## amorphous In2O3, O vacancy, mean over sites, Fermi level at the valence band's top, against O2 molecules
HSE06 hybrid DFT results
remark: this method failed its lab check; a learned potential made the glass
defect formation energy E_f in the 0 charge state: 3.40 eV

## La20Al20O60 glass (at.%), F_O, mean over sites, Fermi level at the valence band's top, against F2 molecules and O2 molecules
HSE06 hybrid DFT results
remark: this method failed its lab check; a learned potential made the glass
defect formation energy E_f in the +1 charge state: -3.58 eV

## Ge33.33O66.67 glass (at.%), Ni_Ge, mean over sites, Fermi level at the valence band's top, against fcc Ni and Ge
r2SCAN meta-GGA results
remark: the same calculation in HSE06 failed its lab check; a learned potential made the glass
defect formation energy E_f in the +1 charge state: 4.43 eV
defect formation energy E_f in the 0 charge state: 4.59 eV
defect formation energy E_f in the -1 charge state: 6.20 eV
defect formation energy E_f in the -2 charge state: 10.03 eV